Computed values

Task: estimate the PET-MAD-S 1.6 (machine-learned potential) result for BaCdBiF (P4/nmm).
Answer: unit cell volume (Z = 2) 215.8 Å³

Task: estimate the DFT-PBEsol result for RbCeSe<sub>2</sub> (R-3m).
Answer: unit cell volume (hexagonal axes) 382.1 Å³ and number of atoms in the cell 12

Task: estimate the r2SCAN+rVV10 result for Li<sub>2</sub>ZnSi (P6<sub>3</sub>/mmc).
Answer: unit cell volume 123.7 Å³ and number of formula units Z 2

Q: What does DFT-r2SCAN give for MgZnS<sub>2</sub> (I-42d)?
A: The unit cell volume is 337.6 Å³ and the number of formula units Z is 4.

Q: What does MACE-MPA-0 (machine-learned potential) give for Y<sub>6</sub>MoO<sub>12</sub> (R-3)?
A: The unit cell volume (hexagonal axes) is 795.3 Å³, the number of atoms in the cell is 57 and the volume per atom is 13.95 Å³.

Q: What does DFT-PBE give for Au<sub>3</sub>In<sub>3</sub>Sb<sub>2</sub> (Pmm2)?
A: The unit cell volume (Z = 1) is 210.7 Å³.

Task: estimate the DFT-HSE06 result for Bi12SnO20 (I23).
Answer: unit cell volume 1088 Å³ and number of atoms in the cell 66

Q: What does OFR2 give for Ti3W5 (Im-3m)?
A: The unit cell volume is 250.1 Å³, the number of formula units Z is 2 and the volume per atom is 15.63 Å³.

Task: estimate the DFT-r2SCAN result for orthorhombic MnCaP2 (Pnma).
Answer: unit cell volume (Z = 4) 305.4 Å³

Q: What does DFT-HSE06 give for cubic perovskite potassium manganese trichloride?
A: The unit cell volume is 128.0 Å³, the number of formula units Z is 1 and the volume per atom is 25.61 Å³.

Task: estimate the DFT-HSE06 result for LaPdZn (Pnma).
Answer: unit cell volume 262.9 Å³, number of atoms in the cell 12 and volume per atom 21.91 Å³

Q: What does DFT-r2SCAN give for Rb<sub>3</sub>LiTc<sub>2</sub>O<sub>8</sub> (P-3m1)?
A: The unit cell volume is 240.8 Å³, the number of formula units Z is 1 and the volume per atom is 17.20 Å³.